DFT results

Task: estimate the GFN1-xTB (tight binding) result for TaSi₃CGe₃ (P3m1, no. 156).
Answer: unit cell volume (8 atoms) 153.5 Å³

Task: estimate the r2SCAN+SOC result for BaSr₃Mg₂As₄ (Cm, no. 8).
Answer: conventional cell volume (20 atoms) 597.9 Å³

Task: estimate the r2SCAN meta-GGA result for Y₅Rh₆Zn (Immm, no. 71).
Answer: unit cell volume (24 atoms) 450.2 Å³

Task: estimate the PET-OMat-S (machine-learned potential) result for δ-Al₃Ni₂.
Answer: conventional cell volume (5 atoms) 69.02 Å³

Q: What does r2SCAN+rVV10+SOC give for SrAuZnSi2 (F222)?
A: The unit cell volume (20 atoms) is 379.0 Å³.

Task: estimate the r2SCAN+rVV10 result for Tl₄TeBr₂ (I-42d, no. 122).
Answer: unit cell volume 945.0 Å³ and number of formula units Z 4

Task: estimate the r2SCAN meta-GGA result for CoNiZnO4 (Imma).
Answer: volume of the unit cell (Z = 4) 268.7 Å³ and volume per atom 9.597 Å³

Q: What does DFT (PBEsol) give for NbCoNiSi₂ (I-4m2, no. 119)?
A: The volume of the unit cell (Z = 2) is 125.6 Å³ and the volume per atom is 12.56 Å³.